Simulation summary

Task: estimate the GGA-PBEsol result for alpha-Hf.
Answer: volume of the conventional unit cell 43.08 Å³ and number of atoms in the cell 2